Calculated properties

formula & symmetry & system & functional & result \\
\hline
alpha-Al2O3 & No. 167 & Mg_Al–Mg_Al & PBE0 & pairing energy for Mg_Al⁰ + Mg_Al⁺ ⇌ (Mg_Al–Mg_Al)⁺ (positive if bound) 0.20 eV; pairing energy for Mg_Al⁰ + Mg_Al⁰ ⇌ (Mg_Al–Mg_Al)⁰ (positive if bound) 0.31 eV; pairing energy for Mg_Al⁻ + Mg_Al⁰ ⇌ (Mg_Al–Mg_Al)⁻ (positive if bound) 0.14 eV; pairing energy for Mg_Al⁻ + Mg_Al⁻ ⇌ (Mg_Al–Mg_Al)²⁻ (positive if bound) -0.48 eV \\
Ta2Fe5AlB2 & No. 127 & - & r2SCAN & maximum ρλ over the transport axes 57.5 ×10⁻¹⁶ Ω m²; current spin polarization -14 % \\
SrCaSi & Pnma & - & r2SCAN & computed band gap E_g 0.69 eV \\
Y2PtSi & P21/m & - & r2SCAN & width of the hyperbolic region 0.00 eV; average interband ε₂ between 800 and 2500 nm 28 \\